| Formula | Symmetry | System | Method | Remark | Result | lab value |
|---|---|---|---|---|---|---|
| Zn2SiTe4 | I-42m | at 600 K | r2SCAN+rVV10 | - | lattice thermal conductivity 2.5 W/(m K); isotopically pure lattice thermal conductivity 2.6 W/(m K); lattice thermal conductivity in 100 nm grains 1.6 W/(m K); lattice thermal diffusivity 1.9 mm²/s; isochoric heat capacity 1.37 MJ/(m³ K); heat capacity weighted anharmonic linewidth percent of frequency 2.6 | - |
| GaAsP (P content 18.75%)/In0.3125Al0.5625Ga0.125P, pseudomorphic on GaAs0.8125P0.1875(001) | - | - | HSE06+SOC | - | electron barrier from the first layer into the second -0.084 eV; hole barrier from the first layer into the second 0.688 eV; calculated first layer's gap 1.554 eV; calculated second layer's gap 2.158 eV | - |
| Ca2RuGa2 | Immm | - | r²SCAN | - | resistivity times mean free path along worst axis 28.8 ×10⁻¹⁶ Ω m² | - |
| Na2MoO2F4·H2O | P212121 | - | r2SCAN+SOC | - | valence spin splitting 0.00 meV; conduction spin splitting 0.00 meV | - |
| amorphous As37Se63 | - | - | r2SCAN+rVV10 | a learned potential made the glass; its conductivities tend to be high | Cahill-Pohl minimum thermal conductivity at 300 K 0.25 W/(m K); Cahill-Pohl minimum thermal conductivity at high temperature 0.25 W/(m K); longitudinal speed of sound 2.13 km/s; transverse speed of sound 1.11 km/s | - |
| RbAgCdTe2 | I-4m2 | - | mBEEF | - | formation energy -0.7 eV/atom | - |
| CdPdC6N6 | Fm-3m | - | r2SCAN+SOC | - | valence spin splitting 0.00 meV; valence spin splitting coefficient α 0.00 eV Å; conduction spin splitting 0.00 meV; conduction spin splitting coefficient α 0.00 eV Å | - |
| DySb | Pm-3m | - | r2SCAN+rVV10 | - | colour CIELAB (L*) 67; colour CIELAB (a*) -8; colour CIELAB (b*) -7; colour CIELAB (C*) 10 | - |
| ZnNiCoFe | F-43m | - | r²SCAN | - | magnetisation 1.27 T; spin polarisation at Fermi level 59 % | - |
| Bi2CaO4 | C2/c | Pb_Bi center, site 8f at 0.08 0.26 0.99 | r2SCAN with HSE06 band edges | - | unpaired electrons (charge +1) 0.00; unpaired electrons (charge 0) 1; unpaired electrons (charge -1) 0.00 | - |
| BiGeF5 | P1 | - | HSE | - | calculated least direct gap 5.37 eV; calculated band gap with spin-orbit coupling 4.19 eV; calculated least direct gap with spin-orbit coupling 4.38 eV | - |
| half-Heusler SnIrNb | - | free carriers (electrons) | r2SCAN+SOC | The undoped crystal's own electrons and holes change the coefficient by 10 μV/K or more up to 10¹⁸ per cm³ at 900 K, and the second set's often at heavier doping and lower temperature too. Those values hang on the gap, and on giving electrons and holes the same relaxation time. HSE06 gives these bands a gap of 1.24 eV | Seebeck coefficient at 600 K (doping 1e+18 per cm³) -530 μV/K; Seebeck coefficient at 600 K (doping 1e+19 per cm³) -335 μV/K; Seebeck coefficient at 600 K (doping 1e+20 per cm³) -156 μV/K; Seebeck coefficient at 600 K (doping 1e+21 per cm³) -58 μV/K | - |
| Mn2O4B | P21/c | - | r2SCAN+U shifted to the HSE06 gap | - | calculated onset above band gap 0.00 eV; onset of direct absorption at 10 per μm 2.63 eV; direct absorption at 589 nm 0.00 per μm; efficiency of an ideal solar cell 0.5 μm thick by direct absorption 12.1 % | - |
| C6H6KLiO7 | P-1 | - | r2SCAN+rVV10 | - | mean Bader basin volume (K) 18.9 Å³; mean Bader basin volume (Li) 3.0 Å³; mean Bader basin volume (H) 4.5 Å³; mean Bader basin volume (C) 5.9 Å³; mean Bader basin volume (O) 16.1 Å³ | - |
| La4SiAs2 | I-42d | (211) surface, ending in half a plane of La over 2 La and SiAs | r2SCAN+rVV10 | - | work function 2.2 eV | - |
| RhAsTe | Pca21 | - | HSE | - | calculated band gap 0.9 eV | - |
| Mg4P6ON12 | I-43m | free carriers (electrons) | HSE06+SOC | - | highest power factor over relaxation time (300 K) 3.1 ×10¹⁰ W/(m K² s); highest power factor over relaxation time (600 K) 7.7 ×10¹⁰ W/(m K² s); highest power factor over relaxation time (900 K) 12 ×10¹⁰ W/(m K² s) | - |
| Al5Cu4Pd | P4/mmm | - | r²SCAN | - | resistivity times mean free path along worst axis 20.4 ×10⁻¹⁶ Ω m² | - |
| Sc4GeTe4 | C2/m | V_Te⁰ center, Te-rich | r²SCAN | - | formation energy 3.0 eV | - |
| YbPO4 | I41/amd | (110) surface, ending in 2 O over YbP | r²SCAN | - | surface energy 1.1 J/m2 | - |
| zinkosite (ZnSO4) | - | hole carriers | r2SCAN+SOC | - | highest power factor over relaxation time (300 K) 19 ×10¹⁰ W/(m K² s); highest power factor over relaxation time (600 K) 32 ×10¹⁰ W/(m K² s); highest power factor over relaxation time (900 K) 36 ×10¹⁰ W/(m K² s) | - |
| Hf-Ti-La-O glass (cation ratio Hf:Ti:La = 76:13:11) | - | - | r2SCAN+rVV10 | a learned potential made the glass | density 8.474 g/cm³; Young's modulus 139.401 GPa; mean coordination of the cations 6.478; mean bond length 2.145 Å; formation energy -3.694 eV/atom | - |
| WRhIr | P21/m | - | r²SCAN | - | volume 14 Å³/atom | - |
| alpha-Si3N4 | - | V_Si center, site 6c at 0.08 0.51 0 | r2SCAN with HSE06 band edges | further charges may be stable | unpaired electrons (charge +3) 1; unpaired electrons (charge +2) 0.00; unpaired electrons (charge 0) 2; unpaired electrons (charge -1) 1; unpaired electrons (charge -2) 0.00; unpaired electrons (charge -3) 1 | - |
| 1T-HfS2 | P-3m1 | - | r2SCAN+rVV10 | - | elastic constant (C11) 153 GPa; elastic constant (C12) 28.6 GPa; elastic constant (C13) 8.2 GPa; elastic constant (C33) 36.7 GPa; elastic constant (C44) 10.3 GPa; elastic constant (C14) -3.0 GPa | - |
| K5BrCl4 | R-3m | - | r2SCAN+rVV10 | - | electrons per atom (filled shells, K 3p) 6.0; band centre from the valence band top (filled shells, K 3p) -11.37 eV; electrons per atom (filled shells, Br 4p) 5.8; band centre from the valence band top (filled shells, Br 4p) -0.45 eV; electrons per atom (filled shells, Cl 3p) 5.8; band centre from the valence band top (filled shells, Cl 3p) -1.00 eV | - |
| spinel Mg2SiO4 | - | +3% uniaxial strain along [111], other dimensions held | HSE06+BSE | - | refractive index at 589 nm with excitons 1.752 | unstrained Mg2SiO4 (olivine): refractive index 1.651 (at 589 nm, mean index) |
| In2S3 | Cmc21 | - | r2SCAN+rVV10 | - | bulk over shear modulus 2.55; longitudinal sound speed 3.68 km/s; transverse sound speed 1.87 km/s; mean sound speed 2.09 km/s; Debye temperature 217 K; minimum lattice thermal conductivity 0.50 W/(m K) | - |
| K3PO3S | P21/m | - | HSE | - | calculated band gap 5.2 eV | - |
| InSc3SeTe5 | R3m | - | rev-vdW-DF2 | doubtful: the gap is so narrow that the bands may be inverted | mean electron effective mass 0.37 m_e | - |
| LaCuSi | P63/mmc | - | GGA-PBEsol | - | lowest optical phonon at the zone centre (negative if imaginary) 81.87 cm⁻¹ | - |
| AlZr4SiC2 | P-6m2 | - | MS2 | - | density of states within about 0.2 eV of the Fermi level 0.376 states/eV per atom | - |